Calculated properties

Ag1 Pt2 S3 [P-3m1] by r2SCAN meta-GGA → lattice constant a 7.097 Å, lattice constant c 5.153 Å
Ca4Fe [Pm-3m] by PET-OMat-S (machine-learned potential) → bulk modulus 23 GPa
(201) Bi2 Pd2 Sr1 surface [P4/nmm] by r2SCAN meta-GGA → surface energy 0.7 J/m2
Al1 C1 Co2 La2 [Immm] by r2SCAN meta-GGA → field gradient Vzz (La) 12.2 ×10²¹ V/m², field gradient's asymmetry (La) 0.48, quadrupole coupling size (La) 61.0 MHz, highest NQR line (La) 12.8 MHz, field gradient Vzz (Co) -4.08 ×10²¹ V/m², field gradient's asymmetry (Co) 0.84
ordered In0.75Ga0.25Te0.5S0.5 [F222], P = 1.5 GPa by WC (remark: doubtful: the k-mesh, or the interpolation on it, may be too coarse) → volume 26 Å³/atom
Ba3 La1 [P-6m2] by HISS → lowest optical phonon at the zone centre (negative if imaginary) 20.28 cm⁻¹
A15 Mo3Ga [Pm-3n] by r2SCAN meta-GGA → density 9.86 g/cm³, energy above competing phases -118 meV/atom, cohesive energy 5.12 eV/atom, states at Fermi level 0.44 per eV per atom
NiAuPd3Ga [P-6m2] by PET-OMat-S (machine-learned potential) → lowest optical phonon at the zone centre (negative if imaginary) -61.95 cm⁻¹